InSbNAs (P3m1, no. 156)
functional: r2SCAN
theoretical density: 5.971 g cm⁻³
average distance from each atom to its closest neighbor: 2.346 Å
unit-cell edge length a: 4.125 Å
unit-cell parameter c: 6.143 Å
Sb-site bond length averaged over the 3 nearest neighbours: 2.397 Å